Calculated properties

| Crystal | Symmetry | Theory | Result |
|---|---|---|---|
| Mg2ScAu | F-43m | vdW-DF3-opt1 | cell volume V 301.0 Å³; number of atoms in the cell 16 |
| HfZrTiSe6 | Cm | rev-vdW-DF2 | conventional cell volume 430.0 Å³; number of formula units Z 2 |